Computed values

With rev-vdW-DF2, we obtain for cesium magnesium iodide (CsMgI3) [I4/mcm, No. 140] a unit-cell volume (20 atoms) of 787.4 Å³.

Calculations on BaIr2O6 [P6_3/mcm, No. 193] with r²SCAN yield a unit-cell volume of 271.6 Å³ and a number of formula units Z of 2.

Calculations on HfNbW2O8 [C2/m, No. 12] with PBE yield a unit-cell volume of 285.7 Å³ and a number of formula units Z of 2.

With PBEsol, we obtain for In3AlGa2P3As3 [Cm, No. 8] a unit-cell volume of 576.5 Å³, a number of atoms in the cell of 24 and a volume per atom of 24.02 Å³.

Calculations on Cr4AgHgSe8 [F-43m, No. 216] with PET-OMat-S (machine-learned potential) yield a unit-cell volume of 1260 Å³ and a number of formula units Z of 4.

With PBEsol, we obtain for NaRhF6 [Fm-3m, No. 225] a unit-cell volume (Z = 4) of 576.0 Å³.

Calculations on BaBe2(BO3)F3 [P6_3, No. 173] with r²SCAN yield a unit-cell volume of 705.6 Å³ and a number of formula units Z of 6.

Calculations on Ca4SnP [P4/mmm, No. 123] with r²SCAN yield a unit-cell volume of 185.1 Å³ and a number of atoms in the cell of 6.

Calculations on tetragonal zirconium dioxide with rigid-ion Morse (force field) (remark: doubtful) yield a unit-cell volume (Z = 2) of 66.03 Å³.

With r²SCAN, we obtain for NaAlAs [C2/m] a unit-cell volume (Z = 4) of 264.1 Å³ and a volume per atom of 22.01 Å³.

With MACE-MPA-0 (machine-learned potential), we obtain for ScInO3 [R3c] a unit-cell volume (hexagonal axes) of 378.7 Å³ and a number of atoms in the cell of 30.

With r²SCAN, we obtain for CoRh3Si8 [Pm-3m, No. 221] a unit-cell volume (12 atoms) of 172.1 Å³.

With LDA, we obtain for ScBiSe3 [P2_1/m, No. 11] a unit-cell volume (10 atoms) of 259.5 Å³.

With r²SCAN, we obtain for Sc2InGa [Fm-3m] a unit-cell volume of 329.0 Å³, a number of formula units Z of 4 and a volume per atom of 20.56 Å³.

Calculations on ordered CuIn0.5Al0.5S2 [I-42m, No. 121] with AM05 yield a unit-cell volume (16 atoms) of 311.1 Å³ and a volume per atom of 19.44 Å³.

With r2SCAN+rVV10+SOC, we obtain for MgPtIn [F-43m] a unit-cell volume of 248.7 Å³ and a number of atoms in the cell of 12.

Calculations on TaMoS3Se [P3m1] with PBE+D3(BJ) yield a unit-cell volume (6 atoms) of 111.9 Å³ and a volume per atom of 18.65 Å³.

With r²SCAN, we obtain for InGaAs2 [P3m1, No. 156] a unit-cell volume of 102.4 Å³ and a number of formula units Z of 1.

With PET-MAD-S 1.6 (machine-learned potential), we obtain for hafnium orthosilicate (HfSiO4) [P-4m2, No. 115] a unit-cell volume of 62.81 Å³ and a number of formula units Z of 1.

With HSE06, we obtain for Y4Pd2ZnGa [R-3m, No. 166] a unit-cell volume (hexagonal axes, Z = 3) of 536.5 Å³ and a volume per atom of 22.35 Å³.

With PET-MAD-S 1.6 (machine-learned potential), we obtain for Al4Se5S [Cm, No. 8] a unit-cell volume of 496.5 Å³, a number of formula units Z of 2 and a volume per atom of 24.82 Å³.

With MS1, we obtain for ordered In0.5Ga0.5As0.5P0.5 [I2_12_12_1, No. 24] a unit-cell volume (16 atoms) of 389.3 Å³ and a volume per atom of 24.33 Å³.

With PET-OMat-S+D3(BJ) (machine-learned potential), we obtain for PbBrI [P-62m] a unit-cell volume (9 atoms) of 285.1 Å³.

Calculations on In2CO [P3m1, No. 156] with r²SCAN yield a unit-cell volume of 65.92 Å³ and a number of atoms in the cell of 4.